DFT results

## NaCu2O2 [Pnma]
r²SCAN results
shortest Cu–O bond length: 1.83 Å
shortest Na–O bond length: 2.30 Å

## orthorhombic TiSi(001) on top of cubic InSb(110)
r2SCAN+rVV10 with HSE06 band edges results
remark: this method failed a lab check: a barrier's change between two metals on one substrate
φ$_{Bn}$: -0.29 eV
φ$_{Bp}$: 0.38 eV

## Ni$_4$CuSe$_8$ (nickel copper selenide) [F$\bar{4}$3m, No. 216], (001) surface, 9.9 Å film
r²SCAN results
γ$_{surf}$: 0.33 J/m^2

## fluorite-type CaF$_2$, $\mathrm{Ga_{i}}$ diffusion, +3 charge state
HSE06 results
remark: r2SCAN's barrier changed by -0.60 eV from the smaller supercell to the larger, so it may not be converged in the cell's size
migration barrier for 3D percolation: 1.59 eV

## Nb-Co-Ni-Al compound Nb$_4$Co$_5$NiAl$_2$ [Amm2, No. 38]
r²SCAN results
volume per atom: 13.1 A^3/atom

## CeRu4P12 [Im-3], at 600 K
r²SCAN results
upper cut-off frequency enclosing 50% of the integrated spectral thermal conductivity κ(ω) for 100 nm grains: 127 cm^-1
upper cut-off frequency enclosing 90% of the integrated spectral thermal conductivity κ(ω) for 100 nm grains: 262 cm^-1

## C$_2$H$_3$KS$_3$ [P2$_1$/c, No. 14]
r2SCAN+rVV10 results
elastic stiffness C44: 6.3 GPa
elastic stiffness C55: 4.6 GPa
elastic stiffness C66: 5.4 GPa
elastic stiffness C15: 1.8 GPa
elastic stiffness C25: 0.3 GPa
elastic stiffness C35: -1.9 GPa

## Ta2WGe3Si3 [C2]
r²SCAN results
length of lattice vector a: 4.810 Å
cell length b: 8.417 Å
c: 6.612 Å

## DyAl3(BO3)4 [R32], electrons
r2SCAN with spin–orbit coupling results
thermopower at 300 K for a doping level of 1e+18 cm⁻³: -704 μV/K
thermopower at 300 K for a doping level of 1e+19 cm⁻³: -506 μV/K
thermopower at 300 K for a doping level of 1e+20 cm⁻³: -310 μV/K
thermopower at 300 K for a doping level of 1e+21 cm⁻³: -123 μV/K

## TiZn$_2$ deposited on ZnO(000$\bar{1}$)
r²SCAN results
specific interface energy γ$_i$: -0.76 J/m^2

## IrSb6O12 [R-3]
r²SCAN results
incompressibility: 24 GPa

## Nb6Co2BiSb [Pm]
r²SCAN results
incompressibility: 148 GPa

## U-Cd compound UCd [P4/mmm, No. 123]
HSE06 results
remark: doubtful: it relaxed to a cell whose proportions differ from the given one's by over 8%
DOS within ~0.2 eV of E$_F$: 0.544 states/eV per atom
spin polarization near E$_F$: 7.66 %
largest local spin magnetic moment μ$_{spin}$: 2.594 μ_B

## zinc-blende SiGe [F$\bar{4}$3m, No. 216], ($\mathrm{Sb_{Si}}$–$\mathrm{v_{Si}}$) defect complex, an ordered alloy
HSE06 results
remark: Sb_Si–v_Si(+1) can rearrange into a lower defect; Sb_Si–v_Si(0) can rearrange into a lower defect; Sb_Si–v_Si can rearrange into a lower defect
(+/0) charge transition level above the VBM: 0.26 eV
donor ionization energy (+/0): 0.83 eV

## Na$_2$Pr$_4$O$_2$Cl$_9$ [P2$_1$/m, No. 11]
r²SCAN results
shortest Pr–O bond length: 2.33 Å
shortest Na–Cl bond length: 2.80 Å
shortest Pr–Cl bond length: 2.89 Å

## Sr$_3$Si$_2$As$_4$ [C2/c, No. 15], $\mathrm{Sn_{As}}$ center, site 8f at 0.25 0.2 0.28
r2SCAN+rVV10 with HSE06 band edges results
(+/0) charge transition level above the VBM: 0.12 eV
donor ionization energy (+/0): 1.38 eV
acceptor ionization energy (0/-): 0.91 eV
(0/-) charge transition level below the CBM: 0.59 eV